DFT results

With r2SCAN+U+rVV10, we obtain for RbNaNi2Cl8 (R-3) an average Bader charge of Rb of 0.89 e, an average Bader charge of Na of 0.89 e, an average Bader charge of Ni of 1.23 e and an average Bader charge of Cl of -0.53 e.
With DFT (r2SCAN), we obtain for Co₂YGe₂ (#129) an average Bader charge of Y of 1.74 e, an average Bader charge of Co of -0.41 e and an average Bader charge of Ge of -0.46 e.
With DFT (r2SCAN), we obtain for IrNi₂CoLa₈ (#10) an average Bader charge of La of 0.95 e, an average Bader charge of Co of -1.79 e, an average Bader charge of Ni of -1.78 e and an average Bader charge of Ir of -2.29 e.
With DFT (r2SCAN), we obtain for PuKN₂ (#166) an average Bader charge of K of 0.78 e, an average Bader charge of Pu of 2.10 e and an average Bader charge of N of -1.44 e.
Calculations on Hg₃SiTe₂F₆ (#12) with r2SCAN+rVV10 yield an average Bader charge of Hg of 0.45 e, an average Bader charge of Si of 3.41 e, an average Bader charge of Te of 0.22 e and an average Bader charge of F of -0.87 e.
Calculations on Ag₅TeS₆ (#12) with DFT (r2SCAN) yield an average Bader charge of Ag of 0.54 e, an average Bader charge of Te of 1.23 e and an average Bader charge of S of -0.65 e.
Calculations on V6MoRu5 (Cmmm) with DFT (r2SCAN) yield an average Bader charge of V of 1.05 e, an average Bader charge of Mo of -0.42 e and an average Bader charge of Ru of -1.17 e.
Calculations on PtCoSc₂ (#123) with DFT (r2SCAN) yield an average Bader charge of Sc of 1.55 e, an average Bader charge of Co of -1.36 e and an average Bader charge of Pt of -1.75 e.
Calculations on Bi2Mo3O12 (C2/c) with DFT (r2SCAN) yield an average Bader charge of Bi of 2.15 e, an average Bader charge of Mo of 2.76 e and an average Bader charge of O of -1.05 e.
Calculations on RuMg₃Y₁₀ (#194) with DFT (r2SCAN) yield an average Bader charge of Y of 0.75 e and an average Bader charge of Ru of -3.28 e.
With DFT (r2SCAN), we obtain for Mn₂CuSrSe₄ (#63) an average Bader charge of Sr of 1.50 e, an average Bader charge of Cu of 0.38 e, an average Bader charge of Mn of 1.21 e and an average Bader charge of Se of -1.08 e.
With r2SCAN+U, we obtain for RhCu₂Ba₂O₆ (#12) an average Bader charge of Ba of 1.58 e, an average Bader charge of Cu of 0.92 e, an average Bader charge of Rh of 1.70 e and an average Bader charge of O of -1.12 e.
Calculations on TiCrCuS₄ (#3) with DFT (r2SCAN) yield an average Bader charge of Cu of 0.65 e, an average Bader charge of Cr of 1.38 e, an average Bader charge of Ti of 1.85 e and an average Bader charge of S of -0.97 e.
With r2SCAN+rVV10, we obtain for C₈H₁₆CuF₆N₄O₄V (#13) an average Bader charge of F of -0.70 e.
With r2SCAN+U, we obtain for V₃Sc₂O₈ (#2) an average Bader charge of Sc of 2.12 e, an average Bader charge of V of 2.02 e and an average Bader charge of O of -1.29 e.
With DFT (r2SCAN), we obtain for CoTi2Te4 (C2/m) an average Bader charge of Co of 0.36 e, an average Bader charge of Ti of 1.43 e and an average Bader charge of Te of -0.80 e.
Calculations on Al₃DyC₃ (#194) with DFT (r2SCAN) yield an average Bader charge of Dy of 1.74 e, an average Bader charge of Al of 2.34 e and an average Bader charge of C of -2.92 e.
Calculations on KCdPuCl6 (P-31c) with r2SCAN+U yield an average Bader charge of K of 0.89 e, an average Bader charge of Cd of 1.24 e, an average Bader charge of Pu of 2.08 e and an average Bader charge of Cl of -0.70 e.
With r2SCAN+rVV10, we obtain for Na₂SnS₃·7H₂O (#2) an average Bader charge of Na of 0.89 e, an average Bader charge of Sn of 1.59 e, an average Bader charge of O of -1.25 e, an average Bader charge of H of 0.60 e and an average Bader charge of S of -0.99 e.
With DFT (r2SCAN), we obtain for double perovskite RuLuBa₂O₆ an average Bader charge of Ba of 1.58 e, an average Bader charge of Lu of 2.17 e, an average Bader charge of Ru of 2.13 e and an average Bader charge of O of -1.24 e.
Calculations on Bi₄O₄ICl₃ (#99) with r2SCAN+rVV10 yield an average Bader charge of Bi of 1.90 e, an average Bader charge of O of -1.24 e, an average Bader charge of I of -0.52 e and an average Bader charge of Cl of -0.71 e.
Calculations on Ba2Hf3O8 (C2/m) with DFT (r2SCAN) yield an average Bader charge of Ba of 1.62 e, an average Bader charge of Hf of 2.66 e and an average Bader charge of O of -1.40 e.
With DFT (r2SCAN), we obtain for La8CoIn3 (P63mc) an average Bader charge of La of 0.90 e, an average Bader charge of Co of -1.83 e and an average Bader charge of In of -1.80 e.
Calculations on ScBiF₆ (#148) with DFT (r2SCAN) yield an average Bader charge of Bi of 2.33 e, an average Bader charge of Sc of 2.27 e and an average Bader charge of F of -0.77 e.
With r2SCAN+U, we obtain for Ti15TaO32 (P-4m2) an average Bader charge of Ti of 2.40 e, an average Bader charge of Ta of 3.04 e and an average Bader charge of O of -1.22 e.
With DFT (r2SCAN), we obtain for AlIr₅Sc₄ (#123) an average Bader charge of Sc of 1.63 e, an average Bader charge of Ir of -1.73 e and an average Bader charge of Al of 2.13 e.
With DFT (r2SCAN), we obtain for MoW₈ (#139) an average Bader charge of W of -0.02 e and an average Bader charge of Mo of 0.13 e.
With DFT (r2SCAN), we obtain for Zn₂Ni₃Ti₄ (#12) an average Bader charge of Ti of 1.12 e, an average Bader charge of Ni of -1.05 e and an average Bader charge of Zn of -0.66 e.
Calculations on VSn₂TlF₈ (#2) with r2SCAN+U yield an average Bader charge of Tl of 0.83 e, an average Bader charge of Sn of 1.64 e, an average Bader charge of V of 2.13 e and an average Bader charge of F of -0.78 e.
With DFT (r2SCAN), we obtain for Nb₆ZnTe₈ (#147) an average Bader charge of Zn of 0.14 e, an average Bader charge of Nb of 0.98 e and an average Bader charge of Te of -0.75 e.
With DFT (r2SCAN), we obtain for CsZr2(AsO4)3 (R-3c) an average Bader charge of Cs of 0.91 e, an average Bader charge of Zr of 2.80 e, an average Bader charge of As of 2.92 e and an average Bader charge of O of -1.27 e.
Calculations on AuCu₃Sc₄ (#47) with DFT (r2SCAN) yield an average Bader charge of Sc of 1.54 e, an average Bader charge of Cu of -1.42 e and an average Bader charge of Au of -1.88 e.